{"compound": "orthorhombic ZrSi2C3", "space_group": "Imm2", "system": "(100) plane strained biaxially by -2.4%", "method": "r2SCAN-L", "cell volume per atom [Å³/atom]": 11.7}
{"compound": "trigonal ZnHgMgSe3", "space_group": "P3m1", "method": "DFT (LDA)", "cell volume per atom [Å³/atom]": 25.2}